DFT results

## Ba2BiZnO6 (Fm-3m)
DFT-r2SCAN results
unit cell volume: 572.8 Å³
number of formula units Z: 4
volume per atom: 14.32 Å³

## ZrAl2PbO6 (R32)
DFT (LDA) results
unit cell volume (hexagonal axes): 303.6 Å³
number of atoms in the cell: 30
volume per atom: 10.12 Å³

## C6H6Al2F2O4 (P-1)
SevenNet-0+D3(BJ) (machine-learned potential) results
cell volume: 202.9 Å³
number of formula units Z: 1
volume per atom: 10.14 Å³

## Tl6NI3 (Fm-3m)
DFT-PBEsol results
volume of the conventional unit cell (40 atoms): 1568 Å³
volume per atom: 39.20 Å³

## Ga2B4N3P3 (Cm)
PET-OMAD-S (machine-learned potential) results
unit cell volume: 323.4 Å³
number of formula units Z: 2
volume per atom: 13.47 Å³

## TaGe (F-43m)
DFT-PBE results
unit cell volume (8 atoms): 201.0 Å³
volume per atom: 25.13 Å³

## La4O5S (P-3m1)
DFT-r2SCAN results
unit cell volume: 180.7 Å³
number of atoms in the cell: 10

## Os2NpSi2 (I4/mmm)
DFT-HSE06 results
unit-cell volume: 168.2 Å³
number of atoms in the cell: 10

## CaHgCd2Se4 (I-42m)
r2SCAN+rVV10 results
unit cell volume: 481.4 Å³
number of atoms in the cell: 16

## HfTi2VSe8 (P2/m)
r2SCAN+D3(BJ) results
unit-cell volume (Z = 1): 267.1 Å³

## Hf3TiP4 (P3m1)
DFT-r2SCAN results
unit cell volume: 138.9 Å³
number of formula units Z: 1

## VPt (P4/nmm)
DFT (LDA) results
unit cell volume: 55.42 Å³
number of formula units Z: 2

## Lu2CaO4 (Fd-3m)
SCAN results
unit-cell volume (56 atoms): 836.4 Å³

## RuN3O3Br (P63mc)
rVV10 results
cell volume (16 atoms): 295.1 Å³
volume per atom: 18.44 Å³

## Rh12Mn2WCr (I4/mmm)
DFT-PBEsol results
unit cell volume (32 atoms): 427.4 Å³

## OsMo2B2 (P4/mbm)
DFT-r2SCAN results
conventional cell volume (Z = 2): 111.0 Å³

## Cd2MnZnO4 (Cm)
DFT-PBE results
unit cell volume (Z = 2): 237.2 Å³
volume per atom: 14.83 Å³

## TmTl3 (Pm-3m)
DFT-PBE results
conventional cell volume: 107.7 Å³
number of atoms in the cell: 4

## Zr3Y4O12 (P1)
DFT-r2SCAN results
volume of the unit cell (19 atoms): 248.9 Å³

## TiZrHfSiO8 (I-4m2)
DFT-PBE results
conventional cell volume: 282.2 Å³
number of formula units Z: 2
volume per atom: 11.76 Å³

## Mg15AgS16 (I4/mmm)
r2SCANh results
volume of the unit cell: 1136 Å³
number of atoms in the cell: 64
volume per atom: 17.75 Å³

## gadolinium borate (GdBO3) (Pnma)
DFT-PBE results
volume of the conventional unit cell: 227.6 Å³
number of formula units Z: 4
volume per atom: 11.38 Å³

## MnFe2 (Immm)
DFT-r2SCAN results
cell volume (6 atoms): 74.82 Å³
volume per atom: 12.47 Å³

## germanium monosulfide (GeS) (R3m)
optB86b-vdW results
cell volume V (hexagonal axes): 122.0 Å³
number of atoms in the cell: 6
volume per atom: 20.34 Å³

## SnTiNaCl6 (C2/c)
r2SCAN+U+rVV10 results
unit cell volume: 913.3 Å³
number of atoms in the cell: 36

## vanadium digermanide (VGe2) (I4/mmm)
HISS+SOC results
conventional cell volume: 83.91 Å³
number of atoms in the cell: 6

## WC-type ruthenium monoboride
DFT-r2SCAN results
cell volume (2 atoms): 20.10 Å³

## GeSi6 (R3m)
DFT-PBE results
volume of the unit cell (hexagonal axes): 875.4 Å³
number of formula units Z: 6
volume per atom: 20.84 Å³

## B2 MgAu (Pm-3m)
DFT-PBEsol results
unit cell volume (Z = 1): 34.53 Å³

## Lu2CAt2 (P-3m1)
rev-vdW-DF2 results
volume of the conventional unit cell: 132.5 Å³
number of formula units Z: 1

## CoSmGe (P4/nmm)
N12 results
cell volume V: 112.8 Å³
number of formula units Z: 2

## InMnNb2 (P4/mmm)
DFT-r2SCAN results
volume of the conventional unit cell: 67.97 Å³
number of formula units Z: 1